hybrid HSE06, at 300 K with vibrations gives Ti2Si2O7 [C2/m, monoclinic] a volume at 300 K with vibrations by HSE06 of 11.09 Å³ per atom.
first-order quasi-harmonic phonons in HSE06 (with r2SCAN's k-mesh correction) gives MgZnS2 [Pna21] a volume at 300 K with vibrations by HSE06 of 21.53 Å³ per atom and a share of the positive part of the expansion at 300 K that modes with a negative Grüneisen parameter cancel, by HSE06 of 16 %.
first-order quasi-harmonic phonons in HSE06 (with r2SCAN's k-mesh correction) predicts that zinc blende Ge0.5Si0.5 [F-43m, cubic] has a volume at 300 K with vibrations by HSE06 of 21.51 Å³ per atom and a share of the positive part of the expansion at 300 K that modes with a negative Grüneisen parameter cancel, by HSE06 of 15 %.